Simulation summary

A two-dimensional (2D) nanosheet of FeCoPI [No. 25] (3-layer-thick film) was studied in LDA (remark: doubtful), where its E_vac − EF equals 3.24 eV.
Within PBEsol, ZrPdAg(11-20) surface [No. 194] (4.7 Å slab) is found to have an E_vac − EF of 4.38 eV.
Y3RuAl3Sn2(10-10) surface [No. 189] (18.6 Å slab) was studied in vdW-DF2, where its E_vac − EF equals 3.12 eV.
Within r2SCAN, LaAuSn(10-10) surface [No. 186] (outermost layer AuSn, subsurface 2 La) is found to have an E_vac − EF of 4.14 eV.
Fe4Ge2B(110) surface [No. 140] was studied in r2SCAN, where its E_vac − EF equals 4.80 eV.
Ag6Al(001) surface [No. 12] (6.3 Å slab) was studied in vdW-DF2 (remark: doubtful), where its E_vac − EF equals 4.25 eV.
Within r2SCAN, Sr3YMg4(101) surface [No. 123] (outermost layer half a layer of Y, subsurface Mg) is found to have an E_vac − EF of 2.91 eV.
ErCo2B2(001) surface [No. 139] (outermost layer Er, subsurface B) was studied in r2SCAN, where its E_vac − EF equals 3.37 eV.
Within r2SCAN, the (0001) surface of PrPa2O6 [P-3m1] is found to have an E_vac − EF of 2.96 eV.
Within r2SCAN, the (311) surface of LiRu2Si [Fm-3m] is found to have an E_vac − EF of 3.44 eV.
Co2AlGe2(11-20) surface [No. 164] (spin polarization neglected) was studied in r2SCAN, where its E_vac − EF equals 4.80 eV.
Within r2SCAN, the (11-20) surface of HfMoP [P-62m] (ending in half a plane of Mo over 3 P) is found to have an E_vac − EF of 4.25 eV.
Within r2SCAN, EuPtAs(101) surface [No. 109] (outermost layer Eu, subsurface As) is found to have an E_vac − EF of 2.80 eV.
Within r2SCAN+rVV10, ScGeSe3(010) surface [No. 36] is found to have an E_vac − EF of 5.76 eV.
The (01-18) surface of Cd2Al2C [R-3m] was studied in r2SCAN, where its E_vac − EF equals 3.73 eV.
SrIn2Bi(100) surface [No. 59] (9.7 Å slab) was studied in vdW-DF2, where its E_vac − EF equals 3.85 eV.